Computed values

We ran PET-OMat, quasi-harmonic to first order (on a structure that the potential relaxed and DFT didn't) on tetragonal Na2TmTl5 (space group P4/mmm) and found that its mean linear thermal expansion at 300 K by a learned potential is 30.4 10⁻⁶/K, its mean Grüneisen parameter at 300 K by a learned potential is 1.82, its thermal expansion along a at 300 K by a learned potential is 4.5 10⁻⁶/K, its thermal expansion along b at 300 K by a learned potential is 4.5 10⁻⁶/K and its thermal expansion along c at 300 K by a learned potential is 82.1 10⁻⁶/K. We ran r²SCAN, from the Fermi surface on cubic ScOs (space group Pm-3m) and found that its mean plasma frequency is 8.16 eV. We ran r²SCAN+rVV10 on hexagonal Sr2SnCl6 (space group P-62m) and found that its magnetic moment is 0.00 μB per atom. When monoclinic Li2CaPd2O4 (space group C2/m) is calculated with r²SCAN, the density is 5.30 g/cm³, the energy above competing phases is 56 meV/atom and the cohesive energy is 4.41 eV/atom.